Calculated properties

Pm-3m NdHg(100) on C2/c Li3TaO4(001)
functional: r²SCAN+rVV10
remark: this method failed a lab check: work of separation
work of separation: 1.28 J/m²

Hf2PdNi3Al2 in P-4m2, neutral aluminum-on-hafnium antisite defect (Al_Hf), 32-atom host supercell, chemical potentials taken from the elemental phases
functional: PET-OMat-S (machine-learned potential)
formation energy: 0.47 eV

Ga2AlNAs2 in Cm
functional: GGA-PBEsol
density of states within about 0.2 eV of the Fermi level: 0.035 states/eV per atom
shear modulus (Hill average): 50.41 GPa
Young's modulus (Hill average): 127.5 GPa
Poisson's ratio (Hill average): 0.265
longitudinal speed of sound in a polycrystal: 5.598 km/s
transverse speed of sound in a polycrystal: 3.167 km/s

BaMgF4 in Cmc21, substitutional oxygen on the fluorine site (O_F), Wyckoff site 4a, (x, y, z) = (0, 0.48, 0.35), atomic chemical potentials minimizing the defect formation energy
functional: r²SCAN with HSE06 band edges
formation energy with Fermi level at valence band top (charge +2): -0.96 eV
formation energy with Fermi level at valence band top (charge 0): 1.73 eV
formation energy with Fermi level at valence band top (charge -1): 6.05 eV

TiVCr in Amm2
functional: r²SCAN
plasma frequency: 1.92 eV
rms Fermi velocity: 1.25 ×10⁵ m/s
resistivity times mean free path: 19.1 ×10⁻¹⁶ Ω m²
lowest plasma frequency: 1.54 eV
highest plasma frequency: 2.20 eV
resistivity times mean free path along best axis: 15.5 ×10⁻¹⁶ Ω m²

BeCN2 in I-4m2, P = 5 GPa
functional: G0W0+BSE
binding energy of the lowest direct exciton: 1.127 eV
refractive index at 589 nm with excitons: 1.905

LiIrS2 in R-3m
functional: vdW-DF-cx
formation energy: -0.82 eV per atom

Mg4In3 in I4/mmm
functional: r²SCAN
reflectance (450 nm): 87 %
reflectance (550 nm): 87 %
reflectance (633 nm): 86 %
reflectance (650 nm): 86 %

BaSr3Zr4O12 in I4mm
functional: r²SCANh
net magnetic moment: 0.00 μB per atom

TiMn12 in C2/m, neutral Mn vacancy (12-fold site), 26-atom cell
functional: HSEsol
density of states within about 0.4 eV of the Fermi level: 0.814 states/eV per atom

ZrPtGe in F-43m, at T = 300 K
functional: r²SCAN
frequency below which heat is carried (50%): 61 cm-1
frequency below which heat is carried (90%): 127 cm-1

LiNi2O4(011) surface in Imma
functional: r²SCAN+U+rVV10
surface energy: 1.58 J/m²

Sr2VF6 in P21/c
functional: r²SCAN+U shifted to the HSE06 gap
onset of direct absorption at 1 per μm: 5.16 eV
calculated onset above band gap: 1.35 eV
onset of direct absorption at 10 per μm: 9.67 eV
direct absorption at 589 nm: 0.00 per μm
efficiency of an ideal solar cell 0.5 μm thick by direct absorption: 0.0 %

CsBeCl3 in C2/m
functional: r²SCAN + spin-orbit coupling
valence spin splitting: 0.00 meV
valence spin splitting coefficient α: 0.00 eV Å
conduction spin splitting: 0.00 meV
conduction spin splitting coefficient α: 0.00 eV Å

Ti2Ta2NbWCo2 in P-4m2, 1/1 superlattice
functional: r²SCAN
density of states within about 0.4 eV of the Fermi level: 0.768 states/eV per atom

Ir3PdGe4 in Pm
functional: r²SCAN
resistivity times mean free path along worst axis: 52.1 ×10⁻¹⁶ Ω m²

AlSCl in C2/m
functional: r²SCAN+rVV10
energy above hull: 20 meV/atom
cohesive energy: 4.22 eV/atom
density: 2.21 g/cm³
lab value: AlSCl (orthorhombic): density 1.87 g/cm³

zincblende GaAs in F-43m, pair made of substitutional indium on the gallium site and substitutional indium on the gallium site (In_Ga–In_Ga)
functional: HSE
net spin moment (charge 0): 0 μB

CuAu2F8 in P-1
functional: r²SCAN+rVV10
formation energy: -1.37 eV per atom

YAl2Ge2 in P-3m1
functional: r²SCAN
states at the Fermi level: 0.29 per eV per atom

Eu3Gd(PO4)4 in Cm
functional: r²SCAN
mean Bader basin volume (Eu): 14.4 Å³
mean Bader basin volume (Gd): 13.8 Å³
mean Bader basin volume (P): 2.8 Å³
mean Bader basin volume (O): 14.6 Å³

BaCrCl4 in C2/m
functional: r²SCAN+U+rVV10
mean electron effective mass: 4.00 electron masses

SrGeTeO6 in P312, interstitial Te
functional: r²SCAN with HSE06 band edges
remark: further charges may be stable
zero phonon line (electron capture at charge +3): 2.89 eV
relaxation energy (electron capture at charge +3): 1.04 eV
mean phonon energy (electron capture at charge +3): 51 meV
lower bound on the Huang Rhys factor (electron capture at charge +3): 20.2
classical barrier to nonradiative capture (electron capture at charge +3): 0.82 eV
emission peak if radiative (electron capture at charge +3): 1.85 eV

ZrCu8In3 in P3m1
functional: r²SCAN
unscreened plasma energy of free electrons: 3.43 eV
least unscreened plasma energy over polarisations: 3.11 eV
lowest plasmon: 13.47 eV
plasmonic quality −ε1/ε2 at 633 nm: 0.72
sunlight absorbed by an opaque piece: 30 %
daylight through a 10 nm film: 22 %